We ran r²SCAN on Hf2ZrSb (I-4) and found that its B$_0$ is 118 GPa.
We ran HSE06 on the inner-shell 2p3/2 electrons of Ca atoms in Ca$_2$BiF (P2$_1$/c, No. 14) and found that its binding energy relative to the valence band maximum is 345.71 eV.
We ran PET-OMat-S (machine-learned potential) on TiFe$_3$Al$_2$ (P4/mmm, No. 123) and found that its frequency of the lowest Γ-point optical mode (negative values denote imaginary frequencies) is 149.0 cm⁻¹.
When a self-trapped electron polaron in CdPdF$_6$ (R$\bar{3}$, No. 148) is calculated with r²SCAN, the stabilisation energy of the self-trapped state is 0.93 eV, the level position below the CBM is 1.92 eV, the structural distortion energy ΔE$_{dist}$ is 0.99 eV and the hopping barrier is 0.35 eV.
When Y$_6$SnSi$_2$Te$_3$ (C2/m, No. 12) is calculated with r²SCAN+rVV10, the B$_0$ is 63 GPa.
We ran r²SCAN on Sn2GeSi (I-42d) (remark: without LO-TO splitting) and found that its top zone-centre optical mode is 343 cm⁻¹.
We ran PBEsol on SrGa$_4$O$_7$ (C2/c, No. 15) (+0.75% strain applied along the [010] axis) and found that its frequency of the lowest Γ-point optical mode (negative values denote imaginary frequencies) is 71.41 cm⁻¹, its one-third of the trace of the high-frequency dielectric tensor is 3.382 and its direction-averaged n(0) is 1.839.
We ran r²SCAN on SrPd$_6$As$_4$ (P$\bar{6}$m2, No. 187) and found that its imaginary part of the interband dielectric function at 0.5 eV is 98, its imaginary part of the interband dielectric function at 0.75 eV is 51, its imaginary part of the interband dielectric function at 1 eV is 37, its imaginary part of the interband dielectric function at 1.25 eV is 27, its imaginary part of the interband dielectric function at 1.5 eV is 20 and its imaginary part of the interband dielectric function at 2 eV is 12.
When PbCuScS$_3$ (Cmcm, No. 63) is calculated with r²SCAN, the convex hull distance ΔE$_{hull}$ is 0.0 meV atom⁻¹, the cohesive energy is 4.49 eV/atom, the density is 5.71 g/cm³ and the formation energy per atom including spin-orbit coupling is -1.173 eV/atom.
When Si$_{13.8}$B$_{12.3}$Al$_{11.2}$O$_{62.8}$ glass is calculated with r²SCAN+rVV10 (remark: a learned potential made the glass), the ⟨Z*⟩ of Al is 2.71 e, the ⟨Z*⟩ of B is 2.22 e, the ⟨Z*⟩ of O is -1.61 e and the ⟨Z*⟩ of Si is 3.19 e.
We ran r²SCAN+rVV10 with HSE06 band edges on Sb on As's site in CuAu-ordered Ga2SbAs (P-4m2) (in the growth that favours it most) and found that its ΔH$_f$ (E$_F$ = E$_{VBM}$ + E$_g$/2) is -0.04 eV.
We ran r²SCAN on TiSi$_4$C$_5$ (I$\bar{4}$, No. 82) and found that its frequency of the lowest Γ-point optical mode (negative values denote imaginary frequencies) is 297.6 cm⁻¹.